Crystal; Space group; Theory; Result
TaNbP2; Pc; DFT-PBEsol; "unit cell volume 124.0 Å³; number of atoms in the cell 8"
TiSn3S6Se2; R-3m; PET-MAD-S 1.6 (machine-learned potential); unit cell volume (hexagonal axes, 36 atoms) 854.9 Å³
Cs2SnCl4Br2; I4/mmm; DFT-HSE06; "volume of the unit cell 635.9 Å³; number of formula units Z 2"
CuPt-ordered InGaAs2; R3m; optB86b-vdW; "volume of the unit cell (hexagonal axes) 313.3 Å³; number of atoms in the cell 12"
VW4S8Cl2; P3m1; r2SCAN+rVV10; unit cell volume (Z = 1) 276.6 Å³
LaNi; P6_3/mmc; r2SCAN+rVV10; unit cell volume (4 atoms) 90.51 Å³
B11 TiCu; -; DFT-PBEsol; "conventional cell volume 55.49 Å³; number of atoms in the cell 4; volume per atom 13.87 Å³"
chalcopyrite silver thioaluminate; -; DFT-r2SCAN; "unit-cell volume 338.6 Å³; number of formula units Z 4"